Computed values

According to r2SCAN with HSE06 band edges, a Co-for-Ga substitution in gallium vanadium oxide GaVO₄ (C2/m) (remark: further charges may be stable) has a number of unpaired electrons in the +3 charge state of 3, a number of unpaired electrons in the +2 charge state of 2, a number of unpaired electrons in the +1 charge state of 1, a number of unpaired electrons in the 0 charge state of 0.00 and a number of unpaired electrons in the -1 charge state of 3.
According to r2SCAN with HSE06 band edges, a missing O atom in Zr₃SiO₈ (I4̄2m) (Wyckoff site 8i, x = 0.2, y = 0.2, z = 0.42) has a number of unpaired electrons in the +2 charge state of 0.00, a number of unpaired electrons in the 0 charge state of 0.00, a number of unpaired electrons in the -1 charge state of 1 and a number of unpaired electrons in the -2 charge state of 0.00.
According to r2SCAN with HSE06 band edges, a Mg-for-Al substitution in ordered Ga₁.₅Al₀.₅O₃ (P1̄) (remark: further charges may be stable) has a number of unpaired electrons in the 0 charge state of 1 and a number of unpaired electrons in the -1 charge state of 0.00.
According to r2SCAN with HSE06 band edges, S on O's site in coesite (SiO2) (C2/c) (site 8f at 0.21 0.46 0.98) (remark: further charges may be stable) has a number of unpaired electrons in the +2 charge state of 0.00, a number of unpaired electrons in the +1 charge state of 1 and a number of unpaired electrons in the 0 charge state of 0.00.
According to r2SCAN with HSE06 band edges, a missing F atom in zinc titanium fluoride ZnTiF₆ (R3̄) has a number of unpaired electrons in the +1 charge state of 0.00, a number of unpaired electrons in the 0 charge state of 1 and a number of unpaired electrons in the -1 charge state of 0.00.
At the r2SCAN+rVV10 with HSE06 band edges level, an O-for-Cl substitution in C₂₁H₁₄BrClN₂ (P1̄) shows a number of unpaired electrons in the 0 charge state of 1 and a number of unpaired electrons in the -1 charge state of 0.00.
According to r2SCAN with HSE06 band edges, interstitial F in Ca4Si2O7F2 (P21/c) has a number of unpaired electrons in the +1 charge state of 0.00, a number of unpaired electrons in the 0 charge state of 1 and a number of unpaired electrons in the -1 charge state of 0.00.
At the r2SCAN with HSE06 band edges level, O vacancy in Mg2V2O7 (P-1) (site 2i at 0.32 0.26 0.23) (remark: further charges may be stable) shows a number of unpaired electrons in the +2 charge state of 0.00 and a number of unpaired electrons in the +1 charge state of 1.